DFT results

With r²SCAN, we obtain for orthorhombic Sr₂AgO₃ (Immm) (spin-orbit: if heavy) a logarithmic mean energy of the phonons that couple of 29.0 meV and a product of λ and the phonons' mean square energy in r2SCAN, with any correction for spin-orbit coupling of 243 meV².

With r²SCAN, we obtain for trigonal CuNb₂BSe₂ (P3m1) (spin-orbit: if heavy) a logarithmic mean energy of the phonons that couple of 21.3 meV and a product of λ and the phonons' mean square energy in r2SCAN, with any correction for spin-orbit coupling of 200 meV².